HSE06 hybrid DFT run on NaNbO₂ (P6₃/mmc) finished: ΔEf = -2.32 eV atom⁻¹
r²SCAN+U run on ZnV₃O(PO₄)₃ (P2₁), neutral v(V), V-rich limit finished: defect formation enthalpy ΔHf = 3.51 eV
PET-MAD-S 1.6 (machine-learned potential) run on Ga₇As₃Sb₄ (R3) finished: C44 = 30.85 GPa, Voigt-Reuss-Hill Poisson ratio ν_VRH = 0.239, Vickers hardness (empirical model) = 5.239 GPa, longitudinal sound velocity vl (polycrystalline) = 4.309 km s⁻¹, transverse wave speed cT in a polycrystalline solid = 2.524 km s⁻¹, Debye characteristic temperature from elastic data = 280.8 K
r²SCAN+rVV10 run on Ga₄GeSb₂Te (I4̄2m) finished: square root of the per-axis mean-square displacement (MSD) of Ga at 0 K = 0.046 Å, square root of the per-axis mean-square displacement (MSD) of Ge at 0 K = 0.043 Å, square root of the per-axis mean-square displacement (MSD) of Sb at 0 K = 0.038 Å, square root of the per-axis mean-square displacement (MSD) of Te at 0 K = 0.038 Å